DFT results

1. 1T-SnSe2, temperature: 300: derived from AMSET without the carriers' screening of phonons (r2SCAN's bands fitted to HSE06's, with spin-orbit coupling), and from the phonons' Boltzmann equation (r2SCAN+rVV10) zT_max (n-type, 300 K, calculated κ_lat) 0.07